Simulation summary

1. strontium bismuth oxide Sr₂Bi₂O₇ in Imma, Bi monovacancy (VBi), defect at 4d (0.25, 0.25, 0.75), referenced to the host's decomposition phases: r²SCAN with HSE06 band edges (remark: further charges may be stable) formation energy with Fermi level in mid gap 3.41 eV
2. aluminum titanium selenide AlTi₂Se₄ in P2₁/m: r²SCAN+rVV10 barrier to sliding 1.28 meV/Å², barrier to sliding, at the harder gap if there are two 1.28 meV/Å²
3. barium platinum silicide Ba₂Pt₅Si in I4mm: r2SCAN absorption of a small sphere in water (400 to 700 nm) 17 μm²/μm³, absorption of a small sphere in water (700 to 1350 nm) 5.9 μm²/μm³
4. 8H-SiC, H interstitial (Hᵢ): HSE06 transition level above valence band (+1/-1) 1.79 eV, transition level below conduction band (+1/-1) 0.86 eV
5. copper manganese hafnium sulfide Cu₂MnHfS₄ in I4̄2m: r2SCAN gap slope with pressure -12.8 meV/GPa, calculated gap slope with log volume 0.95 eV, calculated least direct gap slope with log volume 0.88 eV, log moment slope with log volume 0.11, hydrostatic bulk modulus 74.8 GPa
6. intermetallic Ba₆NiIn₂ in P2₁/c, wavelength: 633, thickness: 10: r2SCAN least plasma energy over polarisations 0.94 eV, ratio of the second-greatest to the greatest of the three principal plasma energies 0.99, reflectance at 633 nm 50 %, plasmonic quality −ε1/ε2 at 633 nm 0.20, lightness L* 76, redness a* -3
7. TiRuFeGe in F-43m: PET-OMat-S (machine-learned potential) formation energy -0.55 eV per atom
8. lithium aluminum sulfide LiAlS₂ in R3̄m: r2SCAN electron effective mass 0.51 electron masses
9. rhombohedral Al₂O₃ (011̄2) covered by tetragonal MgF₂ (100): r²SCAN+rVV10 with HSE06 band edges valence offset (film less substrate) -2.38 eV, conduction offset (film less substrate) -0.940 eV
10. indium tin oxide glass (In₀.₇₂Sn₀.₂₈O₁.₆₄): r²SCAN+rVV10 (remark: a learned potential made the glass) density 6.832 g/cm³, Young's modulus 121.269 GPa, mean coordination of the cations 5.777, mean bond length 2.138 Å, formation energy -1.784 eV/atom
11. chalcopyrite CuGaS₂ in I4̄2d, p-type conduction: HSE06 with spin–orbit coupling highest power factor over relaxation time (with a coefficient of at least 100 microvolt per K, 300 K) 15 ×10¹⁰ W/(m K² s)
12. CsCl-type RhIn in Pm-3m, +1% biaxial strain in the (110) plane, other dimensions held: OFR2 density of states within about 0.2 eV of the Fermi level 0.613 states/eV per atom, mean Fermi velocity 3.761 10⁵ m/s, energy relative to the unstrained cell 3.399 meV/atom, mean in-plane stress, positive in tension 3.604 GPa
13. AgAsF₆ in R3̄, p-type conduction: HSE06 with spin–orbit coupling (remark: The holes are so heavy that they may hop rather than move in bands, which the calculation assumes) highest power factor over relaxation time (300 K) 6.2 ×10¹⁰ W/(m K² s), highest power factor over relaxation time (600 K) 3.8 ×10¹⁰ W/(m K² s), highest power factor over relaxation time (900 K) 2.7 ×10¹⁰ W/(m K² s)
14. intermetallic LaPt₄Al₃ in R3̄m, (112̄0)-plane biaxial strain: +2.25%: PET-OMat-S (machine-learned potential) volume 18.4 Å³ per atom
15. bismuth indium telluride BiIn₂Te₃ in Immm, (010) facet: RPBE surface energy 0.09 J/m²
16. strontium niobium oxide SrNb₈O₁₄ in Pbam, p-type conduction: HSE06 with spin–orbit coupling Seebeck coefficient at 900 K (doping 1e+18 per cm³) -366 μV/K, Seebeck coefficient at 900 K (doping 1e+19 per cm³) 299 μV/K, Seebeck coefficient at 900 K (doping 1e+20 per cm³) 410 μV/K, Seebeck coefficient at 900 K (doping 1e+21 per cm³) 213 μV/K